Computed values

Q: What does r2SCAN+rVV10 give for TlAc₂PaS₆ in #146?
A: The E_form is -1.92 eV/atom.

Q: What does DFT (r2SCAN) give for Sr₂Cu₂In in #15?
A: The mean Bader atomic volume of strontium is 21.1 Å³, the mean Bader atomic volume of copper is 24.7 Å³ and the mean Bader atomic volume of indium is 35.6 Å³.

Q: What does r2SCAN+rVV10 give for P-3m1 CaMg2N2(0001) on R3m InSe(0001)?
A: The W_sep is 0.41 J/m^2, the shortest film–substrate distance is 2.97 Å and the interface dipole (ID) is -0.93 eV.

Q: What does DFT (r2SCAN) give for Ag₂Au₂Ga in #63?
A: The optical reflectivity R at 450 nm is 65 %, the optical reflectivity R at 550 nm is 75 %, the optical reflectivity R at 633 nm is 79 % and the optical reflectivity R at 650 nm is 80 %.